Sr5Sn2Ge in Ima2 / PET-MAD, harmonic, on a structure that the potential relaxed and DFT didn't / ratio of the lowest phonon gap's upper edge to its lower (1 if there is no gap) by a learned potential 1.2 / zero-point energy by a learned potential 18.0 meV per atom / vibrational entropy at 298 K by a learned potential 367.2 J/(mol K)